Simulation summary

compound	space group	case	functional	remark	orientation-averaged phonon thermal conductivity at 300 K from the Boltzmann transport equation using r²SCAN and a modified mass for one element [W/mK]	maximum directional κL at 300 K from the r2SCAN phonon Boltzmann transport equation with one element's mass modified [W/mK]	lattice thermal conductivity along the least conductive direction at 300 K (BTE, r2SCAN, one element's atomic mass modified) [W/mK]	lattice thermal conductivity anisotropy κ_max/κ_min at 300 K with one element's mass changed (BTE, r2SCAN)	direction-averaged κL at 300 K without isotope scattering (r2SCAN phonon BTE, modified atomic mass for one element) [W/mK]	r2SCAN phonon thermal conductivity in the a direction at 300 K from Boltzmann transport theory with one element's mass artificially altered [W/mK]
gadolinium nickel chloride Gd2Ni2Cl	P-6m2, No. 187	temperature: 300, mass of: Cl, mass: 1.0	Boltzmann equation in r²SCAN+rVV10, with Cl's mass set to 1	without scattering by electrons or spins; metallic, and in good metals electrons carry most of the heat; the lattice part leaves out scattering by electrons, so may be too high	3.27	3.95	1.91	2.07	3.30	3.95